Calculated properties

Within r2SCAN+rVV10, BiZrSr [P4/nmm] is found to have a resistivity times mean free path along worst axis of 726 ×10⁻¹⁶ Ω m².
Within r²SCAN, Zn2Mg4Ca [Cmmm] is found to have a resistivity times mean free path along worst axis of 12.7 ×10⁻¹⁶ Ω m².
Sn4Pt3 [C2/m] was studied in r²SCAN, where its resistivity times mean free path along worst axis equals 34.7 ×10⁻¹⁶ Ω m².
Zn6IrRhBa2 [R-3m] was studied in r²SCAN, where its resistivity times mean free path along worst axis equals 26.5 ×10⁻¹⁶ Ω m².
La3ScMg [C2/m] was studied in r²SCAN, where its resistivity times mean free path along worst axis equals 36.9 ×10⁻¹⁶ Ω m² and its spin polarisation of current equals -2 %.
Within r²SCAN, ZrCr3 [R-3m] is found to have a resistivity times mean free path along worst axis of 41.1 ×10⁻¹⁶ Ω m² and a spin polarisation of current of -4 %.
Within r²SCAN, AcIrBeN [P4/nmm] is found to have a resistivity times mean free path along worst axis of 293 ×10⁻¹⁶ Ω m².
Within r²SCAN, IrRh2Y3 [P-3m1] is found to have a resistivity times mean free path along worst axis of 18.6 ×10⁻¹⁶ Ω m².
InSbSe4 [P2/m] was studied in r2SCAN+rVV10, where its resistivity times mean free path along worst axis equals 285 ×10⁻¹⁶ Ω m².
AlRh2Ca [P4/mmm] was studied in r²SCAN, where its resistivity times mean free path along worst axis equals 13.7 ×10⁻¹⁶ Ω m².
Within r²SCAN, RhRu3Y2 [R-3m] is found to have a resistivity times mean free path along worst axis of 21.5 ×10⁻¹⁶ Ω m².
Within r²SCAN, AuPdNb3 [I4mm] is found to have a resistivity times mean free path along worst axis of 29.3 ×10⁻¹⁶ Ω m².
SnPdSc4O [Cmcm] was studied in r²SCAN, where its resistivity times mean free path along worst axis equals 91.7 ×10⁻¹⁶ Ω m².
MgTi3Ni4 [R-3m] was studied in r²SCAN, where its resistivity times mean free path along worst axis equals 24.0 ×10⁻¹⁶ Ω m².
Within r²SCAN, CuNi8Ca3 [R-3m] is found to have a resistivity times mean free path along worst axis of 21.2 ×10⁻¹⁶ Ω m² and a spin polarisation of current of 12 %.
Ir6CoCr5 [Immm] was studied in r²SCAN, where its resistivity times mean free path along worst axis equals 20.3 ×10⁻¹⁶ Ω m².
Within r2SCAN+rVV10, SnTe3 [Cmcm] is found to have a resistivity times mean free path along worst axis of 47.8 ×10⁻¹⁶ Ω m².
Bi4Cu2YLa [P4mm] was studied in r2SCAN+rVV10, where its resistivity times mean free path along worst axis equals 54.7 ×10⁻¹⁶ Ω m².
Within r²SCAN, ScRhGa4 [Cmcm] is found to have a resistivity times mean free path along worst axis of 29.1 ×10⁻¹⁶ Ω m².
Within r²SCAN, Al2Ni4ZrHf [P-6m2] is found to have a resistivity times mean free path along worst axis of 14.7 ×10⁻¹⁶ Ω m².
La2In3Sn3 [Pmmm] was studied in r²SCAN, where its resistivity times mean free path along worst axis equals 13.7 ×10⁻¹⁶ Ω m².
Within r²SCAN, Pd5LaP [P4/mmm] is found to have a resistivity times mean free path along worst axis of 24.7 ×10⁻¹⁶ Ω m².
InCu2Sc2 [P4/mbm] was studied in r²SCAN, where its resistivity times mean free path along worst axis equals 22.4 ×10⁻¹⁶ Ω m².
Within r²SCAN, In5Au4Ca [C2/m] is found to have a resistivity times mean free path along worst axis of 18.5 ×10⁻¹⁶ Ω m².
NiNdSb2 [P4/nmm] was studied in r²SCAN, where its resistivity times mean free path along worst axis equals 42.1 ×10⁻¹⁶ Ω m².
Within r²SCAN, In3PtPd2Mg3 [P-62m] is found to have a resistivity times mean free path along worst axis of 16.9 ×10⁻¹⁶ Ω m².
Pt8Mn2Hf [C2/m] was studied in r²SCAN, where its resistivity times mean free path along worst axis equals 28.7 ×10⁻¹⁶ Ω m².
Within r²SCAN, RuPdCa2O6 [C2/m] is found to have a resistivity times mean free path along worst axis of 67.5 ×10⁻¹⁶ Ω m² and a spin polarisation of current of -99 %.
NiCaBa [C2/m] was studied in r2SCAN+rVV10, where its resistivity times mean free path along worst axis equals 35.5 ×10⁻¹⁶ Ω m² and its spin polarisation of current equals -3 %.
PtNb4C2 [Cmcm] was studied in r²SCAN, where its resistivity times mean free path along worst axis equals 36.1 ×10⁻¹⁶ Ω m².
GaPd2Sr8 [Cm] was studied in r²SCAN, where its resistivity times mean free path along worst axis equals 77.5 ×10⁻¹⁶ Ω m² and its spin polarisation of current equals -46 %.
Within r²SCAN, SnNi2As [Pmmn] is found to have a resistivity times mean free path along worst axis of 11.1 ×10⁻¹⁶ Ω m².